Simulation summary

magnesium tin zinc oxide MgSnZn$_{4}$O$_{6}$ (space group P3, no. 143) / DD-RSH-CAM / calculated direct band gap: 3.682 eV
barium scandium fluoride BaScF$_{5}$ (space group Immm, no. 71) / r2SCAN / principal component of the electric field gradient at the barium site: 11.4 ×10²¹ V/m² / η of the EFG at Ba: 0.24 / Ba quadrupolar coupling magnitude: 65.3 MHz / highest pure quadrupole resonance frequency of barium: 33.0 MHz / principal component of the electric field gradient at the scandium site: -4.24 ×10²¹ V/m² / η of the EFG at Sc: 0.80